At the HSEsol level, Sc6YBiO12 [R-3] shows a calculated band gap of 3.9 eV.
According to r2SCAN meta-GGA, TmSc(BO3)2 [R-3] has a density of 5.17 g/cm³ and an energy above competing phases of 12 meV/atom.
According to HSE06 hybrid DFT, the (310) surface of Zn3Sb4O6F6 [I-43m] (ending in O (out of O2F2) over Sb, Sb, OF2 (out of O2F2), ZnO2, O2F (out of O2F2) and Sb, from the bulk band edges) has a surface ionization energy of 7.8 eV.
According to r2SCAN meta-GGA, RbCO [I4/mmm] has a nearest neighbours (C–C) of 1.23 Å, a nearest neighbours (C–O) of 1.30 Å and a nearest neighbours (Rb–O) of 2.78 Å.
According to r2SCAN meta-GGA, Rh4Zn3In [R-3m] has an absorption of a small sphere in water (400 to 700 nm) of 19 μm²/μm³ and an absorption of a small sphere in water (700 to 1350 nm) of 8.0 μm²/μm³.
At the r2SCAN+rVV10 level, CrGeSe4 [C2/m] shows a states at the Fermi level per eV per atom of its element (Cr 3d) of 0.33, a states at the Fermi level per eV per atom of its element (Ge 4s) of 0.008, a states at the Fermi level per eV per atom of its element (Ge 4p) of 0.055 and a states at the Fermi level per eV per atom of its element (Se 4p) of 0.53.
At the HSE06 + SOC level, the AlxGa1−xAs (x = 0.6875)/In0.1875Al0.8125As0.1875P0.8125 heterojunction (substrate: GaAs(001)) shows a hole barrier from the first layer into the second of 0.418 eV, a calculated first layer's gap of 1.954 eV and a calculated second layer's gap of 1.992 eV.
At the r2SCAN+rVV10 level, a neutral Te vacancy in Ag2ZnGeTe4 [I-4] (Te-rich) shows a formation energy of 1.8 eV.
At the HSE06 + SOC level, half-Heusler HfIrBi [F-43m] shows a undoped Seebeck coefficient with scattering by density of states (300 K) of -30 μV/K, a undoped Seebeck coefficient with scattering by density of states (600 K) of -29 μV/K and a undoped Seebeck coefficient with scattering by density of states (900 K) of -31 μV/K.
At the DFT-LDA level, ordered WSe1.5Te0.5 [P-6m2] (remark: doubtful) shows a mean electron effective mass of 0.49 electron masses.
According to HSE06 hybrid DFT, InGa3Al4N8 [P3m1] (+0.75% uniaxial strain along [0001]) has a lattice constant a of 3.174 Å, a lattice constant c of 20.88 Å, a density of 4.958 g/cm³, a mean distance to the nearest neighbour of 1.919 Å, a shortest distance from Al to its first shell of neighbours of 1.874 Å and a longest distance from Al to its first shell of neighbours of 1.923 Å.
According to HSE06 hybrid DFT, CuZn2Al [I-4m2] has an elastic constant C13 of 70.44 GPa, an elastic constant C33 of 128.6 GPa, an elastic constant C44 of 6.72 GPa, a Poisson's ratio (Hill average) of 0.448, a longitudinal speed of sound in a polycrystal of 3.970 km/s and a transverse speed of sound in a polycrystal of 1.223 km/s.